Computed values

Ti2Mn2CoIrSi2 (space group P-4m2), (101) surface, ending in 2 Mn over 2 Si, from the bulk band edges; HSE06; surface electron affinity: 2.3 eV
hexagonal Ca₅P₃F (0001) (space group No. 193), terminated by half a layer of Ca₂F, with Ca₃P₃ beneath, from the bulk band edges; r2SCAN; surface electron affinity: 1.1 eV
defect chalcopyrite ZnGa₂Se₄ (110) (space group No. 82), terminated by half a layer of GaSe₂, with Se beneath, from the bulk band edges; r2SCAN; surface electron affinity: 4.5 eV
trigonal TlScMo₂O₈ (0001) (space group No. 164), terminated by half a layer of Tl, with O beneath, from the bulk band edges; r2SCAN; surface electron affinity: 3.5 eV
monoclinic MgCdTe₂ (101) (space group No. 6), terminated by CdTe (out of MgCdTe₂), with MgCdTe₂ beneath, from the bulk band edges; r2SCAN+rVV10; surface electron affinity: 3.4 eV
tetragonal CaWO₄ (100) (space group No. 141), O-terminated, with CaWO₂ beneath, from the bulk band edges; r2SCAN; surface electron affinity: 3.3 eV
CaZnF4 (space group I41/a), (112) surface, ending in F over 2 F, from the bulk band edges; HSE06; surface electron affinity: 2.6 eV
orthorhombic MgZnPtO₄ (101) (space group No. 74), terminated by half a layer of Mg, with Zn beneath, from the bulk band edges; HSE06; surface electron affinity: 2.2 eV
Ba2CaUO6 (space group P21/c), (10-1) surface, ending in O over O, from the bulk band edges; HSE06; surface electron affinity: 2.4 eV
MgB4O7 (space group Cmcm), (210) surface, ending in O (out of B3O6) over BO, B2O3 (out of B3O6), Mg, BO3 (out of B3O6), BO, B3O5 (out of B3O6) and Mg, from the bulk band edges; r2SCAN; surface electron affinity: 0.9 eV
RbLiZnO2 (space group I-4m2), (100) surface, 7.0 Å film; mBEEF; surface electron affinity: 2.4 eV
trigonal Bi₄SnTe₇ (0001) (space group No. 164), Te-terminated, with Bi, Te and Bi beneath, from the bulk band edges; r2SCAN+rVV10; surface electron affinity: 4.4 eV